First-principles data

Within r2SCAN, Y4Cu3In (R-3m) is found to have an energy above the convex hull of 54 meV atom⁻¹, an energy of cohesion of 4.12 eV/atom, a D(E$_F$) of 0.66 per eV per atom, a bare Sommerfeld coefficient of 12.48 mJ/(mol K²) and a ρ$_{calc}$ of 6.15 g/cm^3.